First-principles data

W3MoCu2Co10 in #123, external pressure of 5 GPa
functional: PBEsol+DMFT
electronic heat capacity coefficient γ: 53.26 mJ/(mol K²)

TiAl3 in Fmmm
functional: PBEsol+DMFT
electronic heat capacity coefficient γ: 4.492 mJ/(mol K²)

ZrVPt2Se8 in P2/m
functional: PBEsol+DMFT
electronic heat capacity coefficient γ: 37.94 mJ/(mol K²)

RhCo2Al4 in #166
functional: PBEsol+DMFT
electronic heat capacity coefficient γ: 15.666 mJ/(mol K²)

HfMn4Zn in #216
functional: PBEsol+DMFT
electronic heat capacity coefficient γ: 28.998 mJ/(mol K²)

TaW3Ni2 in Fmm2
functional: PBEsol+DMFT
electronic heat capacity coefficient γ: 14.442 mJ/(mol K²)

VWFe2 in #123, (110) face, film thickness 7.8 Å
functional: PBEsol+DMFT
electronic heat capacity coefficient γ: 13.896 mJ/(mol K²)

BaYMn4P4 in #123, external pressure of 4.5 GPa
functional: PBEsol+DMFT
electronic heat capacity coefficient γ: 84.57 mJ/(mol K²)